DFT results

Crystal	Symmetry	Case	Method	Remark	Result
Cu2TiF8	C2/m	-	r2SCAN+U+rVV10	-	energy above the hull (EAH) 85 meV per atom; calculated density 4.19 g cm⁻³
Fe7 Mn1(105) surface	I4/mmm, no. 139	-	DFT-r2SCAN	-	specific surface energy 2.39 J m-2
γ-Nb₄N₃	-	Fe_Nb (5-fold site), substituted fraction x = 1/20	PET-OMat-S (machine-learned potential)	-	energy of substitution 1.86 eV
C2 Co1 N2 S2	C2/m, no. 12	-	r2SCAN+rVV10 and PBEsol+U	-	total (electronic + ionic) dielectric constant 6.9
Mg1 Mn1 O6 Te1	P312, no. 149	T = 300 K	r2SCAN+U	-	phonon frequency at 50% of cumulative κ_lat (grain size 100 nm) 115 1/cm; phonon frequency at 90% of cumulative κ_lat (grain size 100 nm) 271 1/cm
Ce2 Se5 Zr1	Pnma, no. 62	-	DFT-r2SCAN	-	energy above the hull (EAH) 0.0 meV per atom; atomisation energy per atom 5.29 eV per atom; calculated density 6.40 g cm⁻³
Cu1 Lu1 S2	P3m1, no. 156	-	DFT-r2SCAN	-	n (E ⊥ c) 2.791; index of refraction for c-polarized light 2.741
Cd1 Mg2 Te5 Zn2	I-4m2, no. 119	Al_Zn	r2SCAN+rVV10 with HSE06 band edges	further charges may be stable	transition level ε(+1/-1) measured from the VBM 2.23 eV; transition level ε(+1/-1) measured down from the CBM 0.10 eV
C₁₀H₁₅N₃O₈	P1, no. 1	-	r2SCAN+rVV10	-	electron DOS mass m_de 8.9 m_0; N_C (300 K) 6.6e+20 cm^-3; CB1–CB2 separation 0.26 eV; effective hole mass 8.4 m_0; effective hole mass for density of states calculations 11 m_0; valence band effective density of states N_v at 300 K 9.3e+20 cm^-3
C2/c Lu2SiO5(20-1) on P42/nmc HfO2(100)	-	-	r2SCAN+rVV10	-	work of separation per unit area 1.66 J m-2; d_min (film–substrate) 2.02 angstrom; interfacial dipole 0.276 eV
Ce1 K1 S1 Se1	R3m, no. 160	-	r2SCAN+rVV10	-	E_f -2.04 eV per atom
V3O5	P2/c	-	r2SCAN+U	-	b-axis hole mass m_h,b 2.3 m_0; hole effective mass at 18° from the a axis 3.7 m_0; effective mass of holes at 18° to the ab-plane normal 4.6 m_0